HSE06 run on Ni8Al3C [No. 89] finished: cell volume (Z = 1) = 133.0 Å³
LDA run on Al2SiTe [No. 122] finished: cell volume = 409.4 Å³, number of formula units Z = 4